Calculated properties

1. Cs2CuH4F10 in P21/c: r²SCAN energy above the ground-state hull 0.0 meV atom⁻¹, crystal binding energy relative to isolated atoms 3.35 eV/atom, mass density 3.53 g/cm^3
2. Ra3Si6O9N4 in P3: r²SCAN energy above the ground-state hull 0.0 meV atom⁻¹, crystal binding energy relative to isolated atoms 6.10 eV/atom, mass density 5.39 g/cm^3, ΔEf with SOC -2.593 eV/atom
3. ScI2Br in Immm: r²SCAN+rVV10 energy above the ground-state hull 60 meV atom⁻¹, crystal binding energy relative to isolated atoms 3.70 eV/atom, mass density 4.47 g/cm^3, ΔEf with SOC -1.536 eV/atom
4. NaCu3O2 in Ibam: r²SCAN energy above the ground-state hull 61 meV atom⁻¹, crystal binding energy relative to isolated atoms 3.85 eV/atom, mass density 5.35 g/cm^3
5. Sb3SeI4Cl3 in P3m1: r²SCAN+rVV10 energy above the ground-state hull 60 meV atom⁻¹, crystal binding energy relative to isolated atoms 2.47 eV/atom, mass density 4.45 g/cm^3, ΔEf with SOC -0.561 eV/atom
6. Pd2AuF8 in C2/m: r²SCAN energy above the ground-state hull 98 meV atom⁻¹, crystal binding energy relative to isolated atoms 2.96 eV/atom, mass density 5.93 g/cm^3, ΔEf with SOC -1.270 eV/atom
7. CsCu2TcBr8 in C2/m: r²SCAN+rVV10 energy above the ground-state hull 78 meV atom⁻¹, crystal binding energy relative to isolated atoms 3.02 eV/atom, mass density 4.57 g/cm^3
8. SrN2I2 in C2/m: r²SCAN+rVV10 energy above the ground-state hull 24 meV atom⁻¹, crystal binding energy relative to isolated atoms 4.05 eV/atom, mass density 3.25 g/cm^3, ΔEf with SOC -1.150 eV/atom